PBE predicts that monoclinic scandium niobate (ScNbO₄) (C2/c) has a volume of the conventional unit cell of 270.3 Å³ and a number of formula units Z of 4.
LDA gives orthorhombic Co₃Pd (Pmm2) a volume of the conventional unit cell (Z = 1) of 44.88 Å³.
r2SCAN predicts that Ag4ZnGa (Pnma) has a volume of the conventional unit cell (Z = 4) of 394.1 Å³.
r2SCAN gives orthorhombic K₄Cu₄Se₃S (Imm2) a volume of the conventional unit cell of 562.7 Å³ and a number of formula units Z of 2.
PBEsol gives cubic perovskite barium zirconate a volume of the conventional unit cell of 73.59 Å³ and a number of atoms in the cell of 5.
SevenNet-0 (machine-learned potential) gives MoNi7 (Fm-3m) a volume of the conventional unit cell of 367.0 Å³ and a number of atoms in the cell of 32.
PBE predicts that Ag3Cu3Sn2 (Pm) has a volume of the conventional unit cell (8 atoms) of 137.0 Å³.
r2SCAN predicts that tetragonal SrCaBiH (P4/nmm) has a volume of the conventional unit cell of 208.4 Å³, a number of formula units Z of 2 and a volume per atom of 26.05 Å³.
MACE-MPA-0 (machine-learned potential) gives rhombohedral Sc₂NiVO₆ (R3) a volume of the conventional unit cell (hexagonal axes, Z = 3) of 332.7 Å³.
r2SCAN predicts that orthorhombic Ni₂Al (Cmmm) has a volume of the conventional unit cell (Z = 4) of 134.6 Å³.
r2SCAN gives rhombohedral Y₃Rh₈In (R3m) a volume of the conventional unit cell (hexagonal axes, Z = 3) of 622.4 Å³.
r²SCAN+rVV10 predicts that Ge2WO7 (P-1) has a volume of the conventional unit cell (Z = 2) of 199.2 Å³ and a volume per atom of 9.960 Å³.
MACE-MPA-0 (machine-learned potential) predicts that orthorhombic Ti₅NiBPb₂ (Amm2) has a volume of the conventional unit cell (Z = 2) of 300.8 Å³ and a volume per atom of 16.71 Å³.
HISS gives rhombohedral Ga₇NP₃As₃ (R3m) a volume of the conventional unit cell (hexagonal axes) of 826.6 Å³ and a number of formula units Z of 3.
r²SCAN+rVV10 gives monoclinic Pr₂Tb₃Ga₄ (P2₁/c) a volume of the conventional unit cell (Z = 2) of 465.7 Å³.
r²SCAN+rVV10 gives Sn3SiC6 (R3m) a volume of the conventional unit cell (hexagonal axes) of 399.1 Å³ and a number of formula units Z of 3.
PET-MAD-S 1.6+D3(BJ) (machine-learned potential) gives LiBiMoO6 (Imma) a volume of the conventional unit cell of 564.3 Å³, a number of atoms in the cell of 36 and a volume per atom of 15.67 Å³.
rev-vdW-DF2 gives 1T-hafnium ditelluride (P-3m1) a volume of the conventional unit cell (3 atoms) of 89.32 Å³ and a volume per atom of 29.77 Å³.
PET-OMat-S+D3(BJ) (machine-learned potential) predicts that ferroelectric lithium niobate (R3c) has a volume of the conventional unit cell (hexagonal axes) of 321.5 Å³ and a number of formula units Z of 6.
r²SCAN+D3(BJ) gives orthorhombic Mg₄SO₃ (Amm2) a volume of the conventional unit cell (Z = 2) of 231.3 Å³.
PET-OMat-S (machine-learned potential) predicts that monoclinic In₃Ga₂Al₃P₈ (Cm) has a volume of the conventional unit cell (32 atoms) of 729.2 Å³ and a volume per atom of 22.79 Å³.
r2SCAN predicts that Ga7N2P3As2 (R3m) has a volume of the conventional unit cell (hexagonal axes) of 770.1 Å³, a number of atoms in the cell of 42 and a volume per atom of 18.34 Å³.
rVV10 predicts that orthorhombic Sr₂SnSe₅ (P2₁2₁2) has a volume of the conventional unit cell (Z = 8) of 1798 Å³.
r2SCAN gives monoclinic cadmium orthosilicate (Cd₂SiO₄) (C2/m) a volume of the conventional unit cell of 151.1 Å³, a number of formula units Z of 2 and a volume per atom of 10.79 Å³.
vdW-DF3-opt2 predicts that rhombohedral KBiSTe (R3m) has a volume of the conventional unit cell (hexagonal axes) of 375.4 Å³, a number of atoms in the cell of 12 and a volume per atom of 31.28 Å³.
HSEsol gives trigonal SrGe₄O₉ (P321) a volume of the conventional unit cell of 522.5 Å³ and a number of atoms in the cell of 42.
r2SCAN gives orthorhombic WGeSi (Fdd2) a volume of the conventional unit cell (24 atoms) of 341.4 Å³.
HSE06 gives tetragonal tellurium monoxide (TeO) (P4₂/mmc) a volume of the conventional unit cell of 73.48 Å³ and a number of formula units Z of 2.
r2SCAN gives orthorhombic Cu₂Be₇Te₈ (Imm2) a volume of the conventional unit cell (34 atoms) of 762.3 Å³.
r2SCAN gives CsLaCdTe3 (Cmcm) a volume of the conventional unit cell (Z = 4) of 984.7 Å³.
r²SCAN+D3(BJ) gives monoclinic Sn₃PtS₈ (P2/m) a volume of the conventional unit cell of 264.0 Å³ and a number of formula units Z of 1.
PBE gives orthorhombic zirconium diphosphide (ZrP₂) (Pnma) a volume of the conventional unit cell of 201.5 Å³ and a number of atoms in the cell of 12.